Pt2Rh2CuAl3 (Pmmm, No. 47), periodic 1/1 multilayer by r2SCAN => avg. distance from Pt to its 8 NNs 2.611 angstrom